DFT results

BaAuGa (P213), (100) surface, ending in Au over Ba by r2SCAN -> work function 2.75 eV
(100) MnCo5Al4 surface (P4/mmm, tetragonal), outermost layer 5 Co, subsurface MnAl4 by r2SCAN -> work function 4.24 eV
(10-10) Pd6Sb2P surface (P-62m, hexagonal), 12.0 Å film by PBEsol -> work function 4.67 eV
SmAuGe (P63mc), (10-12) surface, ending in Ge over Au and 2 Sm by r2SCAN -> work function 3.94 eV
TiMo2AlC2 (P63/mmc), (10-10) surface, ending in 0.5 Al (out of TiAl) over Mo (out of MoC), C (out of MoC), TiAl0.5 (out of TiAl) and MoC by r2SCAN -> work function 4.10 eV
Ta2AuAl (I4/mmm), (001) surface, ending in AuAl over 2 Ta by r2SCAN -> work function 4.60 eV
1T-SiTe2 (P-3m1), (01-13) surface, ending in Te over Si by r²SCAN+rVV10 -> work function 4.92 eV
(110) Ni3Si surface (Pm-3n, cubic), no spin by r2SCAN -> work function 4.78 eV
YMnGe, (001)-oriented film, about 14 Å thick (on the ordered crystal's own axes), with La for the outermost Y by PBEsol -> work function 2.49 eV
(100) CuAl2AsSe2 surface (I-4m2, tetragonal), 7.9 Å film by PBEsol -> work function 4.50 eV
KOsOBr4, barium incorporated on the potassium sublattice in a sheet, 1 in 4 by optB86b-vdW (remark: doubtful) -> work function 6.34 eV
(211) CaFe4Pt2 surface (P42/mnm, tetragonal) by r2SCAN -> work function 3.94 eV
(0001) AgBi2Te4 surface (R-3m, rhombohedral) by r²SCAN+rVV10 -> work function 5.33 eV
Mg3Y2Au4 (P-3m1), (10-10) surface, 8.2 Å film by MS0 (remark: doubtful: the cells may differ in a second way, such as a distortion that only some of them made, so their differences needn't come from the stated change) -> work function 3.43 eV
(010) Ca2Mg3Au2Ga surface (Cm, monoclinic), 4.4 Å film by PBEsol -> work function 3.21 eV
(001) Ti3ZnO surface (Cmcm, orthorhombic), outermost layer TiZn, subsurface Ti by r2SCAN -> work function 4.16 eV